First-principles data

r2SCAN+rVV10 with HSE06 band edges run on Pnma Nb2C(100) on P3121 Se(10-10) (remark: this method failed a lab check: a barrier's change between two metals on one substrate) finished: electron barrier = 1.21 eV, hole barrier = 0.361 eV